{"compound": "CoSiAs2O6", "space_group": "Ima2", "method": "r²SCAN+U", "remark": "the magnetic order is undecided", "net magnetic moment [μB/formula unit]": 3.0}
{"compound": "Zn3AlAs3", "space_group": "P42/nmc", "method": "r²SCAN+rVV10", "net magnetic moment [μB/formula unit]": 0.00}
{"compound": "MnCrB2", "space_group": "Amm2", "method": "TPSS", "remark": "other calculations of this phase find no net moment", "net magnetic moment [μB/formula unit]": 2.13}
{"compound": "NaMn3O6F", "space_group": "R-3", "method": "PBE+U", "remark": "another spin order may be lower", "net magnetic moment [μB/formula unit]": 9.00}
{"compound": "silver ferrite", "space_group": "Cmcm", "method": "GGA-PBE", "net magnetic moment [μB/formula unit]": 0.00}
{"compound": "Ti2BO", "space_group": "R-3m", "method": "r²SCAN", "net magnetic moment [μB/formula unit]": 0.00}
{"compound": "Ca4S3", "space_group": "R-3m", "method": "r²SCAN+rVV10", "net magnetic moment [μB/formula unit]": 0.00}
{"compound": "LaCoGe3", "space_group": "I4mm", "method": "revPBE+D3", "net magnetic moment [μB/formula unit]": 0.00}
{"compound": "Mn7LiCu4", "space_group": "Pmm2", "method": "GGA-PBEsol", "remark": "doubtful; another spin order may be lower", "net magnetic moment [μB/formula unit]": 4.87}
{"compound": "Bi12In3WO28", "space_group": "P1", "method": "r²SCAN", "remark": "the magnetic order is undecided", "net magnetic moment [μB/formula unit]": 1.00}
{"compound": "Heusler Au2MnAl", "method": "r²SCAN", "net magnetic moment [μB/formula unit]": 4.13}
{"compound": "TaV2C2", "space_group": "C2/m", "method": "r²SCAN", "net magnetic moment [μB/formula unit]": 0.00}